First-principles data

Calculations on monoclinic ThIBr$_3$ (C2/m, #12) with r2SCAN+rVV10 shifted to the HSE06 gap yield a RI at 589 nm (33° from the c axis) of 2.03, a refractive index at 589 nm for light polarized along b of 2.04 and a refractive index for 589 nm light polarised at an angle of 26° to the a-axis of 2.11.
Calculations on tetragonal Ca$_4$AsS$_2$Cl (I4/mmm, #139) with r2SCAN shifted to the HSE06 gap yield a n(E ⊥ c) at 589 nm of 2.45 and an index of refraction along c at a wavelength of 589 nm of 2.55.
Calculations on monoclinic HgSn$_2$Br$_6$ (C2/m, #12) with r2SCAN+rVV10 shifted to the HSE06 gap yield a refractive index for 589 nm light polarised at an angle of 19° to the a-axis of 2.41, a refractive index at 589 nm for light polarized along b of 2.47 and a RI at 589 nm (16° from the c axis) of 2.51.